V2HfBaO8 (P-3m1), p-type transport
functional: HSE06 with spin–orbit coupling
highest power factor over relaxation time (300 K): 8.0 ×10¹⁰ W/(m K² s)
highest power factor over relaxation time (600 K): 22 ×10¹⁰ W/(m K² s)
highest power factor over relaxation time (900 K): 33 ×10¹⁰ W/(m K² s)